crystal; symmetry; case; measured; theory; remark; result
Ga5Sb4P; I-4; temperature: 900, bands: hse06, carriers: holes, doping: 19; -; AMSET without the carriers' screening of phonons (r²SCAN's bands fitted to HSE06's, with spin-orbit coupling); -; "Seebeck coefficient with 10¹⁹ holes per cm³ at 900 K by AMSET 392 μV/K; peak power factor with holes at 900 K by AMSET 62.2 μW/(cm K²); peak power factor with holes at 900 K by AMSET along the best axis 62.3 μW/(cm K²); ratio of the best axis's peak power factor with holes at 900 K by AMSET to the worst axis's at that doping 1.0; peak figure of merit with holes at 900 K for an assumed lattice 2.06"
Ba3ThTe7; Imm2; -; -; Boltzmann equation in r²SCAN+rVV10; -; "share of the lattice thermal conductivity that is tunnelling between modes in r2SCAN with dispersion forces at 300 K 17.73 %; ratio of the best direction's lattice thermal conductivity to the worst's at 300 K by the Boltzmann equation in r2SCAN 1.39; lattice thermal conductivity in its worst direction at 300 K by the Boltzmann equation in r2SCAN 0.58 W/(m K); mean width of the phonons, as a share of their frequency, in r2SCAN with dispersion forces at 300 K 3.3 %; mean lattice thermal conductivity at 300 K by the Boltzmann equation in r2SCAN 0.68 W/(m K)"
Zn2GaTaN4; Pmn21; -; -; r²SCAN; -; "field gradient Vzz (Zn) -1.65 ×10²¹ V/m²; field gradient's asymmetry (Zn) 0.85; quadrupole coupling size (Zn) 4.88 MHz; highest NQR line (Zn) 1.32 MHz; field gradient Vzz (Ga) -2.22 ×10²¹ V/m²; field gradient's asymmetry (Ga) 0.55"
Pb3Bi(PO4)3; Cc; -; -; r²SCAN0; -; "lattice constant a 10.392 Å; lattice constant b 14.671 Å; lattice constant c 8.985 Å; cell angle β 125.27 degrees"
Ca2TiO(PO4)2; Cc; -; -; r²SCAN; -; "mean Bader charge (Ca) 1.69 e; mean Bader charge (Ti) 2.38 e; mean Bader charge (P) 3.88 e; mean Bader charge (O) -1.50 e"
chromium aluminum carbide MAX phase; -; u: 3.0, double counting: fixed, bands: pbesol, kelvin: 600; -; PBEsol+DMFT at 600 K with U = 3 eV and a fixed double counting; -; magnetic ions' share of the states at the poorer edge of the gap by DMFT, taken as 0 if there is no gap or a wide band sets it 0.00 %
La2Ir3PtAl4; P-4m2; -; -; r²SCAN; -; states at the Fermi level 0.53 per eV per atom
Ti4CuInC2; P-6m2; -; -; r²SCAN; -; "electrons per atom (filled shells, In 5p) 2.4; band centre from the Fermi level (filled shells, In 5p) -2.99 eV; electrons per atom (filled shells, C 2p) 3.4; band centre from the Fermi level (filled shells, C 2p) -3.52 eV"
rock-salt strontium selenide; Fm-3m; -; smallest direct gap 4.47 eV (NaCl structure, 2 K, at X); r²SCAN-L; -; calculated least direct gap 3.09 eV
Pb4SeS2; C2/m; -; -; HSE06; -; volume 28.1 Å³/atom
Cu2BeSiS4; I-42m; -; -; r²SCAN; -; "band gap's slope at 300 K (by thermal expansion) 0.04 meV/K; band gap's zero point shift (by thermal expansion) 9 meV; band gap's shift at 300 K (by thermal expansion) 16 meV"
ML palladium diselenide supported on tantalum nitride (100); -; -; -; r²SCAN+rVV10; the sheet didn't stay whole; "spacing 2.536 Å; work function of the contact 3.140 eV; change of vacuum level on adding the sheet 1.936 eV"